compound  space group  theory  spin magnetisation [T]
Co₂Zr  P6₃/mmc  r²SCAN+SOC  0.64
Fe₄V₅P₄  I4/m  r²SCAN+SOC  0.87